| Formula | Method | Remark | Result |
|---|---|---|---|
| MoTe2:Ti ([Ti] = 10^15.7 cm⁻³, growth temperature 675 °C, anion share 1) | VASP (PBEsol with hybrid band edges) | - | log10 of the solubility limit in cm⁻³ 19.03; solute supersaturation Δμ -0.765 eV |
| diamond (C) doped with beryllium to 10^18.25 cm⁻³ at a growth temperature of 1410 °C | VASP (PBEsol with hybrid band edges) | - | log10 of the solubility limit in cm⁻³ 10.27; solute supersaturation Δμ 3.21 eV |
| MoS2 grown at 1100 °C and anion share 0.86 with Nb and Cl doping concentrations of 10^20.7 and 10^20.15 cm⁻³ | Our DFT code (r2SCAN) | an upper limit | log10 of the solubility limit in cm⁻³ 10.00 |
| 40% AlAs-alloyed GaAs grown at T = 850 °C and anion share 0.7 with doping levels of 10^19.2 cm⁻³ (Be) and 10^19.5 cm⁻³ (Te) | VASP (PBEsol) | - | log10 of the solubility limit in cm⁻³ 20.71; solute supersaturation Δμ -0.271 eV |
| solid solution of 10 mol% ZnS in ZnSe, Li-doped at a level of 10^15.2 cm⁻³, grown under hydrogen (10^−1 bar, 800 °C, anion share 1) and thermally annealed at 500 °C | VASP (PBEsol with hybrid band edges) | hydrogen from H2 or its compound with the anion, whichever gives it the lower chemical potential | log10 of the solubility limit in cm⁻³ 20.34; solute supersaturation Δμ -1.18 eV |
| zinc-doped GaP with a dopant concentration of 10^19.3 cm⁻³, annealed at 550 °C after growth at 950 °C, an anion share of 0.5 and a hydrogen partial pressure of 10^−1 bar | HSE (33% exact exchange) defect and phase energies in mass action | - | log10 of the solubility limit in cm⁻³ 19.49; solute supersaturation Δμ -0.0562 eV |